DFT results

crystal	space group	method	result
SmNaSe2	R-3m	r²SCAN + spin-orbit coupling	intrinsic σ/τ along the a axis at 900 K 5e-05 ×10¹⁸ per Ω m s; conductivity-to-relaxation-time ratio (undoped, c direction, 900 K) 3.5e-05 ×10¹⁸ per Ω m s
PdIrSrGe2	I-4m2	r2SCAN	width of the hyperbolic region 0.00 eV; mean imaginary dielectric constant ε₂ due to interband transitions at wavelengths of 800 to 2500 nm 27